We ran r²SCAN on W2B (I4/mcm) and found that its cell volume V (Z = 4) is 147.1 Å³. When CdHgZnTe₃ (#8) is calculated with r²SCAN, the volume of the conventional unit cell is 395.1 Å³, the number of atoms in the cell is 12 and the volume per atom is 32.93 Å³. We ran r2SCAN+U on Na₃Ni₃PtO₈ (#2) and found that its unit-cell volume (Z = 1) is 162.8 Å³ and its volume per atom is 10.85 Å³. We ran r²SCAN on RbBa₃(N₃)Te₃ (#14) and found that its unit-cell volume (Z = 2) is 714.6 Å³.